First-principles data

r²SCAN+rVV10 predicts that AuScSnTe3 in P21/m has an elastic constant (C46) of -4.3 GPa.